GGA-PBEsol gives HfZrSiN₃ (#107) a cell volume V (12 atoms) of 127.0 Å³.
r²SCAN gives SnSi5Ge6 (P3m1) a cell volume (12 atoms) of 269.0 Å³.
r²SCAN gives W₈Fe₂Al (#139) a volume of the conventional unit cell of 331.5 Å³ and a number of formula units Z of 2.
HSE predicts that Li₃Y₆Al₂In (#71) has a cell volume V of 596.4 Å³ and a number of atoms in the cell of 24.
PET-OMat-S (machine-learned potential) gives VPdPt (Fddd) a unit cell volume (48 atoms) of 699.0 Å³.
LDA gives Sn₅C₄Ge (#160) a cell volume V (hexagonal axes) of 527.7 Å³, a number of atoms in the cell of 30 and a volume per atom of 17.59 Å³.
SevenNet-0 (machine-learned potential) predicts that NbSbP₂O₁₀ (#99) has a unit cell volume of 170.8 Å³ and a number of formula units Z of 1.
GFN1-xTB (tight binding) predicts that Ga₄SbAs₃ (#6) has a unit cell volume (8 atoms) of 202.3 Å³.
rev-vdW-DF2 predicts that NiBr₂ (nickel(II) bromide) (#166) has a unit cell volume (hexagonal axes, 9 atoms) of 205.5 Å³.
LDA predicts that Ni2AuIn2 (P3m1) has a volume of the conventional unit cell of 80.12 Å³, a number of atoms in the cell of 5 and a volume per atom of 16.02 Å³.
MACE-MPA-0 (machine-learned potential) gives Ta2Si3C5 (P3m1) a cell volume V of 119.4 Å³ and a number of formula units Z of 1.
BLYP predicts that CaMg5As4 (P-3m1) has a conventional cell volume (Z = 1) of 235.4 Å³.
PBE+D3 predicts that LaCuNCl (R3m) has a unit cell volume (hexagonal axes, 12 atoms) of 278.3 Å³.
r²SCAN predicts that YCuW₂O₈ (#2) has a unit-cell volume of 154.3 Å³, a number of atoms in the cell of 12 and a volume per atom of 12.86 Å³.
HSE gives BaInPbH (#156) a unit cell volume (Z = 1) of 110.1 Å³.
HSE predicts that PtCd₁₅ (#187) has a conventional cell volume of 333.8 Å³, a number of atoms in the cell of 16 and a volume per atom of 20.86 Å³.